Calculated properties

SnAsO4 [I-4m2] was studied in optB88-vdW, where its unit cell volume (Z = 2) equals 166.5 Å³ and its volume per atom equals 13.88 Å³. Within PBE, oP10-chromium tetraboride is found to have a unit cell volume (10 atoms) of 73.61 Å³. Ag3Cu3Sn2 [Pm] was studied in PBE, where its unit-cell volume equals 137.4 Å³, its number of formula units Z equals 1 and its volume per atom equals 17.17 Å³. Within MACE-MPA-0 (machine-learned potential), Al2O2Se [I4/mmm] is found to have a volume of the unit cell of 124.5 Å³ and a number of atoms in the cell of 10. t-lanthanum niobate was studied in PET-OMAD-S (machine-learned potential), where its unit-cell volume (Z = 4) equals 341.7 Å³ and its volume per atom equals 14.24 Å³. Within r2SCAN, RhNi3S6 [R3] is found to have a volume of the unit cell (hexagonal axes, 30 atoms) of 462.3 Å³ and a volume per atom of 15.41 Å³. Zn3SiO5 [R3m] was studied in PBE, where its unit cell volume (hexagonal axes) equals 955.1 Å³ and its number of atoms in the cell equals 81. Within r2SCAN, NbRh2Be [P4/mmm] is found to have a cell volume V of 52.56 Å³ and a number of formula units Z of 1.